Simulation summary

| crystal | symmetry | case | functional | remark | result |
|---|---|---|---|---|---|
| La2MnCrO6 | P21/c | - | r2SCAN+U | - | magnitude of the Mn quadrupole coupling constant 51.2 MHz; highest pure quadrupole resonance frequency of manganese 15.3 MHz; Cr-site Vzz 2.36 ×10²¹ V/m²; asymmetry parameter of the electric field gradient at Cr 0.45; magnitude of the Cr quadrupole coupling constant 8.55 MHz; highest pure quadrupole resonance frequency of chromium 4.42 MHz |
| RhPO4 | Imma | - | r²SCAN | - | Fröhlich polaron coupling constant αh of valence-band holes 1.68; large hole polaron binding energy 151.1 meV; mode-averaged longitudinal polar-optical phonon energy 88 meV |
| Au3Cu12Zn10Ag2 | C2/m | close pair | GGA-PBEsol | doubtful | N(E) within ~0.4 eV of EF 0.313 states/eV per atom; pair interaction energy E_int (negative values indicate attraction) 0.052 eV |
| LaTiAs | P4/nmm | - | HSEsol | - | lowest ω_opt(Γ) (< 0 if imaginary) 89.82 cm⁻¹ |
| InGa4AlN6 | P3 | uniaxially strained by -1% along [0001] | HSE | - | calculated band gap 3.1 eV |
| CsK2Mn(PO4)2 | C2/m | - | r2SCAN+U | - | m*_DOS (electrons) 21 m₀; effective density of states in the conduction band at 300 K 2.4e+21 cm^-3; energy separation to the next conduction band of the same spin 2.19 eV; hole mass 12 m₀; m*_DOS,h 8.9 m₀; valence-band effective DOS at 300 K 6.6e+20 cm^-3 |
| Y2CI2 | R-3m | sheet, 1 layer | vdW-DF2 | - | harmonic mean of the directional hole effective masses 0.351 m₀ |
| SrLaAsSe | R3m | carbon-for-arsenic substitution (CAs) | r2SCAN+rVV10 with HSE06 band edges | - | E_ZPL (hole capture, initial charge -1) 0.68 eV; structural relaxation energy after a defect of charge -1 captures a hole 0.39 eV; mean energy of the phonons coupled to hole capture by a centre of charge -1 24 meV; lower bound on the Huang–Rhys factor S for hole capture in charge state -1 16.3; crossing-point barrier for nonradiative multiphonon hole capture by the center in charge state -1 0.05 eV |